1. Mn5As4 [P-43m, cubic]: r2SCAN volume of the conventional unit cell (Z = 1) 197.3 Å³